With HSE06+D3, we obtain for Bi3B5O12 [Pnma] a magnetic moment of 0.00 μB per formula unit. With GGA-PBEsol, we obtain for ScMnIr [Imma] a magnetic moment of 0.00 μB per formula unit.